DFT results

Formula & Space group & Theory & Net magnetic moment [μB per formula unit] \\
\hline
RbAgCoBr4 & P21/m & r²SCAN+U+rVV10 & 0.00 \\
CrTiVO$_{6}$ & P4$_{2}$nm & r²SCAN+U & 3.00 \\
La$_{2}$TiO$_{5}$ & Pnma & r2SCAN & 0.00 \\
Cs3SbO4 & Pmmn & r²SCAN+rVV10 & 0.00 \\